Ca3MnTa3N8 (space group R-3m, No. 166) was studied in r²SCAN, where its theoretical band-gap energy equals 0.00 eV.
Within r²SCAN, Sr3V2O3S4 (space group P63) is found to have a depth of the opposite-spin VBM below the overall VBM of 0.78 eV and an energy separation between the spin-up and spin-down conduction band minima of 0.49 eV.
LaPbSbO6 (space group P312, No. 149) was studied in r²SCAN (remark: doubtful), where its mh* (harmonic average over directions) equals 3.444 m₀.
Pd6Au2Sn (space group P42/mnm, No. 136) was studied in HSE, where its theoretical band-gap energy equals 0.00 eV.
Cs3Pu2Br9 (space group P-3m1) was studied in r2SCAN+U, where its centre of gravity of the occupied Br 4p states with respect to the top of the valence band equals -1.94 eV.
Within r2SCAN with HSE06 band edges, Mo_V in V2O3(SeO4)2 (space group C2/c, No. 15) is found to have a donor level (+1/0) above Ev of 2.85 eV, a donor level (+1/0) below Ec of 0.89 eV and an acceptor level (0/-1) above Ev of 3.34 eV.
ZnMnSnO4 (space group P4122) was studied in r2SCAN+U, where its modulus of elasticity in shear equals 62 GPa and its Young's modulus E equals 165 GPa.
La3Y2Mg3 (space group Immm, No. 71) was studied in r²SCAN, where its mass density equals 4.34 g cm⁻³.
Within rVV10, Ge2Se3 (space group R-3m, No. 166) is found to have a lowest ω_opt(Γ) (< 0 if imaginary) of 33.58 cm^-1.
C7H6N4 (space group P21/c) was studied in r2SCAN+rVV10, where its ΔE_hull equals 297 meV/atom, its cohesive energy equals 5.02 eV per atom and its mass density equals 1.49 g cm⁻³.
Within r²SCAN, NbVCrFe (space group F-43m, No. 216) is found to have an Im ε_inter at ħω = 0.5 eV of 66, an Im ε_inter at ħω = 0.75 eV of 43, an Im ε_inter at ħω = 1 eV of 48, an Im ε_inter at ħω = 1.25 eV of 43, an Im ε_inter at ħω = 1.5 eV of 30 and an Im ε_inter at ħω = 2 eV of 26.
Within PBEsol+D3(BJ), Ag2CdGeTe4 (space group I-42m, No. 121) is found to have a V/N of 30.1 A^3/atom.
cadmium(II) selenide (space group P63/m, No. 176) was studied in r2SCAN+rVV10, where its average net Bader charge per Cd atom equals 0.83 e and its average net Bader charge per Se atom equals -0.83 e.
MgPt5As (space group P4/mmm, No. 123) was studied in r²SCAN, where its compressive thermal stress along a per unit temperature rise in a fixed cell at 300 K equals 5.8 MPa/K, its b-axis thermal pressure coefficient at 300 K equals 5.8 MPa/K and its compressive thermal stress along c per unit temperature rise in a fixed cell at 300 K equals 6.0 MPa/K.
Within vdW-DF-cx, ScAl4N5 (space group I-4m2) is found to have a V/N of 11.3 A^3/atom.
barium manganese tetrafluoride (space group Cmc21, No. 36) was studied in r2SCAN+U, where its average manganese spin moment with its induced spin polarisation included equals 5 μ_B.